{"compound": "Fm-3m LaBi(100)/Fm-3m HgPo(100) junction", "method": "r²SCAN+rVV10", "work of separation (WoS) [J m⁻²]": 0.94, "shortest film–substrate distance [Å]": 2.98, "ΔΦ (LaBi relative to HgPo) [eV]": -0.82}
{"compound": "Cd2In3", "space_group": "I-43d, cubic", "method": "r²SCAN, from the optical spectrum", "free-carrier plasma frequency ω_p [eV]": 4.35}
{"compound": "SiO2/HfW interface", "method": "r²SCAN with HSE06 band edges", "remark": "a learned potential made the glass; doubtful", "p-type Schottky barrier [eV]": 5.34}
{"compound": "Li2PuBr6", "space_group": "P-31m, trigonal", "method": "r²SCAN+rVV10", "hull distance [meV per atom]": 0.0, "cohesive energy of the solid [eV per atom]": 3.42, "crystallographic density D_x [g/cm^3]": 4.85, "energy of formation including the spin-orbit interaction [eV per atom]": -1.671}